DFT results

MgY2 in P4/mmm by DFT (LDA) => volume of the conventional unit cell 160.9 Å³, number of atoms in the cell 6